crystal, space group, functional, remark, result
Al1 Cu2 Ga1 Se4, I-4, r2SCAN, -, magnetic moment per formula unit 0.00 μB
BaYCuTe3, Cmcm, HSE06, -, total spin moment 0.00 μB per formula unit
Li7Sn3, P21/m, r2SCAN, -, total spin moment per formula unit 0.00 μB
Ag5 Fe3 O10 Zn2, C2/m, r2SCAN, -, magnetic moment 13.0 μB per formula unit
Ac1 O4 Pa1, C2/m, r2SCAN, -, M_tot 0.00 μB per formula unit
TbHO2, P21/m, PBEsol, other calculations of this phase find no net moment, magnetic moment 6.0 μB/formula unit
Fe1 Na6 O16 S4, P21/c, r²SCAN+rVV10, the magnetic order is undecided, net moment per formula unit 4.00 μB
C2 Mg1 Ni1 O6, R-3, LDA, -, magnetic moment 2.0 μB/formula unit
La2Ni3RhSn4, P-4m2, r2SCAN, -, net moment m per formula unit 0.82 Bohr magnetons
Cs1 H5 Na1 Rb3, R3m, r²SCAN+rVV10, -, net moment m per formula unit 0.00 Bohr magnetons
I2 Mg9 Se8, R-3m, r²SCAN+rVV10, -, total spin moment 0.00 μB/formula unit
Mn8Sb16O33, P1, r²SCAN+U, the magnetic order is undecided, total magnetic moment 18.00 μB per formula unit
MoFeCoSi, F-43m, PBEsol+SOC, another spin order may be lower, total spin moment 2.63 μB/formula unit
A15 niobium-germanium, Pm-3n, r2SCAN, -, magnetic moment per formula unit 0.51 μB
CoIrPd, Pmmn, r2SCAN, -, total magnetic moment per formula unit 2.12 μB
Cr2 Na3 Pu1 S6, C2/m, r2SCAN, -, magnetic moment 11.00 μB/formula unit
Ca2 Ge4 Mn1 Zn3, P-4m2, r2SCAN, -, total spin moment 0.00 μB per formula unit
PbI2 (lead iodide), P-3m1, PBE, -, total magnetic moment 0.00 μB per formula unit
Li1 Mn2 N2, I4/mmm, r2SCAN, -, total spin moment per formula unit 0.00 μB
TaP (tantalum phosphide), I41md, r2SCAN, -, total magnetic moment 0.00 μB/formula unit
Pd3 Sr1 Zn2, P6/mmm, r2SCAN, -, total spin moment 0.00 μB per formula unit
Ag2 Co1 La8, C2/m, r2SCAN, -, net moment 0.00 μB/formula unit
rutile iron(II) fluoride, -, vdW-DF2, in its own antiferromagnetic order, net moment m per formula unit 0.00 Bohr magnetons
Cu6 P2 Se1, I4/mmm, r2SCAN, -, net moment 0.00 μB/formula unit
AgGaTe2 (silver gallium telluride), I-42d, r²SCAN+rVV10, -, total magnetic moment 0.00 μB per formula unit
Ti4GeSi7, P-1, r2SCAN, -, magnetic moment 0.00 μB per formula unit
PuCl3 (plutonium trichloride), P63/m, PBEsol, -, total spin moment per formula unit 5.0 μB
Cd1 Hg1 P8, P-1, r2SCAN, -, magnetic moment 0.00 μB/formula unit
L10 NiPd, -, PBE, -, M_tot 1.01 μB per formula unit
C2 Mg1 N2 Pt1, Amm2, r2SCAN, -, net moment 0.00 μB/formula unit
CaN2 (calcium diazenide), I4/mmm, r²SCANh, -, total spin moment 0.00 μB/formula unit
Cu15V9O32, C2/m, r2SCAN, -, total magnetic moment per formula unit 4.00 μB